First-principles data

According to r²SCAN+rVV10, a (10-1)-oriented surface of AlPO4 (space group P21) has a surface ionisation energy of 7.81 eV.